DFT-r2SCAN gives BaPtSi (P213) a mean on-site interatomic force constant (IFC) for Ba of 67 N/m, a mean on-site interatomic force constant (IFC) for Pt of 152 N/m and a mean on-site interatomic force constant (IFC) for Si of 151 N/m.